First-principles data

Task: estimate the r²SCAN with HSE06 band edges result for an O vacancy (V_O) in dibarium trisilicate [P21/c, monoclinic] (4e site (0.23, 0.23, 0.48)) (remark: further charges may be stable).
Answer: photoluminescence linewidth at 300 K for recombination of a conduction-band electron with the defect in charge state +1 0.78 eV

Task: estimate the r²SCAN with HSE06 band edges result for an As-on-Sb antisite defect (As_Sb) in SbO(AsO4) [P212121, orthorhombic].
Answer: photoluminescence linewidth at 300 K for recombination of a conduction-band electron with the defect in charge state +1 0.73 eV

Task: estimate the r²SCAN with HSE06 band edges result for Sb on Sn's site in Tb3CuSnS7 [P63].
Answer: photoluminescence linewidth at 300 K for recombination of a conduction-band electron with the defect in charge state +1 0.44 eV

Q: What does r²SCAN with HSE06 band edges give for a Ca-on-Pd antisite defect (Ca_Pd) in Ca2PdO4 [Pbam, orthorhombic] (remark: further charges may be stable)?
A: The photoluminescence linewidth at 300 K for recombination of a conduction-band electron with the defect in charge state -1 is 0.40 eV.

Q: What does r²SCAN with HSE06 band edges give for a Zn vacancy (V_Zn) in zinc silicate-III [Pnma, orthorhombic]?
A: The photoluminescence linewidth at 300 K for recombination of a conduction-band electron with the defect in charge state -1 is 0.74 eV.

Task: estimate the r²SCAN with HSE06 band edges result for Sn on Sb's site in BaSbO2Cl [Cmcm].
Answer: photoluminescence linewidth at 300 K for recombination of a conduction-band electron with the defect in charge state 0 0.61 eV

Task: estimate the r²SCAN+rVV10 with HSE06 band edges result for an As-on-Ag antisite defect (As_Ag) in K2AgAs3Se6 [P21/c, monoclinic] (remark: further charges may be stable).
Answer: photoluminescence linewidth at 300 K for recombination of a conduction-band electron with the defect in charge state +2 0.41 eV

Task: estimate the r²SCAN with HSE06 band edges result for Sb at the Ge position (Sb_Ge) in wurtzite-stannite Cu2HgGeS4 [Pmn21, orthorhombic].
Answer: emission FWHM at 300 K for hole capture in charge state 0 0.32 eV

Q: What does r²SCAN with HSE06 band edges give for an O-on-F antisite defect (O_F) in BaWTeO5F2 [P21/c, monoclinic] (4e site (0.42, 0.03, 0.6))?
A: The photoluminescence linewidth at 300 K for recombination of a conduction-band electron with the defect in charge state 0 is 0.79 eV.

Q: What does r²SCAN with HSE06 band edges give for N at the O position (N_O) in Pr4Ga2O9 [P21/c, monoclinic] (4e site (0.07, 0.75, 0.89))?
A: The photoluminescence linewidth at 300 K for recombination of a conduction-band electron with the defect in charge state 0 is 0.67 eV.

Task: estimate the r²SCAN with HSE06 band edges result for F at the S position (F_S) in yttrium thiophosphate [I41/acd, tetragonal] (on the 32g position, fractional coordinates 0.09, 0.11, 0.0).
Answer: photoluminescence linewidth at 300 K for recombination of a conduction-band electron with the defect in charge state 0 0.55 eV

Q: What does r²SCAN with HSE06 band edges give for an O interstitial (O_i) in CaY2O4 [Cmcm, orthorhombic]?
A: The emission FWHM at 300 K for hole capture in charge state -2 is 0.66 eV.